trigonal Y2CeN3 in P-3m1; DFT-r2SCAN; average volume of cerium atoms by Bader partitioning 17.4 Å³; average volume of yttrium atoms by Bader partitioning 13.3 Å³; average volume of nitrogen atoms by Bader partitioning 15.8 Å³
monoclinic Hg4Ag5P8Cl5 in C2/m; DFT-r2SCAN; average volume of silver atoms by Bader partitioning 21.4 Å³; average volume of mercury atoms by Bader partitioning 24.4 Å³; average volume of phosphorus atoms by Bader partitioning 18.7 Å³; average volume of chlorine atoms by Bader partitioning 26.8 Å³
monoclinic Ag3OF in P2_1/c; DFT-r2SCAN; average volume of silver atoms by Bader partitioning 17.1 Å³; average volume of oxygen atoms by Bader partitioning 11.4 Å³; average volume of fluorine atoms by Bader partitioning 12.4 Å³
orthorhombic OsI2F2 in Cmmm; r2SCAN+rVV10; average volume of osmium atoms by Bader partitioning 15.7 Å³; average volume of iodine atoms by Bader partitioning 35.2 Å³; average volume of fluorine atoms by Bader partitioning 15.3 Å³